Simulation summary

[r2SCAN+U+rVV10] KMo2O2Cl7 in C2/c: electron mass (at 2° from c) = 9.8 m_e, electron mass (along b) = 15 m_e, electron mass (at 2° from the normal to the bc plane) = 25 m_e